Computed values

r2SCAN meta-GGA run on Li6SnGe2O9 in Cmc21, no. 36 finished: binding energy of a hydrogen-like donor = 222.02 meV, orbital radius of a hydrogen-like donor = 5.0 Å, static permittivity that screens a point charge = 6.8
r2SCAN meta-GGA run on Ga3AlO6 in R3, no. 146 finished: binding energy of a hydrogen-like donor = 30.21 meV, orbital radius of a hydrogen-like donor = 18.3 Å, static permittivity that screens a point charge = 12.9